Computed values

According to DFT (r2SCAN), LaCuAl2Ga (space group No. 107) has a conventional cell volume (Z = 2) of 192.9 Å³.
According to r2SCAN+rVV10, Tl2HfBr6 (space group R-3) has a conventional cell volume (hexagonal axes, 27 atoms) of 850.0 Å³.
At the DFT (r2SCAN) level, KIn5S8 (space group No. 12) shows a conventional cell volume (28 atoms) of 670.9 Å³.
According to DFT (LDA), 3R-MoSe2 (space group R3m) has a conventional cell volume (hexagonal axes, 9 atoms) of 173.8 Å³ and a volume per atom of 19.31 Å³.